Crystal; Symmetry; Functional; Remark; Result
LaH; Fm-3m; PBEsol; -; cell volume V (Z = 4) 138.4 Å³
CuGa5Se8; C2; r²SCAN+rVV10; -; volume of the conventional unit cell (Z = 2) 652.7 Å³
stannic chloride (SnCl4); I4/mmm; MACE-MPA-0+D3(BJ) (machine-learned potential); -; volume of the conventional unit cell (10 atoms) 266.9 Å³
BaCa3Mg8N8; P-3m1; r2SCAN; -; "volume of the conventional unit cell 276.8 Å³; number of formula units Z 1"
LiRhIn2; Fm-3m; rSCAN; -; "volume of the conventional unit cell 271.3 Å³; number of formula units Z 4; volume per atom 16.96 Å³"
BaZnAl3; I-4m2; PBEsol; -; "cell volume V 223.8 Å³; number of formula units Z 2"
LiAs3O8; C2/m; PBEsol; -; unit-cell volume (24 atoms) 287.4 Å³
carbon dioxide (CO2); P6222; PET-OMAD-S (machine-learned potential); -; cell volume V (9 atoms) 72.53 Å³
CdZnI4; P-3m1; r²SCAN+rVV10; -; "cell volume V (12 atoms) 434.4 Å³; volume per atom 36.20 Å³"
CaMgAgAuZn; C2221; r2SCAN; -; unit cell volume (20 atoms) 422.9 Å³
Al2AsPO8; I-4; MACE-MPA-0+D3(BJ) (machine-learned potential); -; unit-cell volume (Z = 4) 764.2 Å³
Ti2Os; P-3m1; r2SCAN; -; "volume of the unit cell 91.74 Å³; number of formula units Z 2; volume per atom 15.29 Å³"
CeSn3; Pm-3m; revPBE; -; unit cell volume (Z = 1) 107.6 Å³
MoWO5; I4mm; optB88-vdW; -; "unit-cell volume (Z = 2) 251.2 Å³; volume per atom 17.94 Å³"
thallium bismuth diselenide (TlBiSe2); R-3m; PBEsol; -; "unit cell volume (hexagonal axes) 343.3 Å³; number of formula units Z 3"
In4AlN2As3; R3m; r²SCAN+rVV10; -; "conventional cell volume (hexagonal axes) 643.7 Å³; number of atoms in the cell 30"
sodium phosphate monobasic (NaH2PO4); Fdd2; HSE06; -; "unit cell volume 652.4 Å³; number of formula units Z 8"
Ag5SbO5; C2/m; r2SCAN; -; conventional cell volume (22 atoms) 315.7 Å³
AgAs2; C2/m; HSE06; -; "unit cell volume 283.0 Å³; number of atoms in the cell 12; volume per atom 23.58 Å³"
La2AlAs3; P-6m2; PBE; -; "volume of the unit cell 160.2 Å³; number of formula units Z 1; volume per atom 26.70 Å³"
MnPt5; C2/m; HSE06; "not the ground state; doubtful"; "conventional cell volume 182.5 Å³; number of atoms in the cell 12; volume per atom 15.21 Å³"
Zr2AlN; C2/m; PET-OMat-S (machine-learned potential); -; cell volume (8 atoms) 133.0 Å³
Zn5S3Se2; R3m; PET-MAD-S 1.6 (machine-learned potential); -; "cell volume V (hexagonal axes) 624.7 Å³; number of formula units Z 3"
Pt2CuAl4; I4/mmm; LDA; -; unit cell volume (14 atoms) 204.9 Å³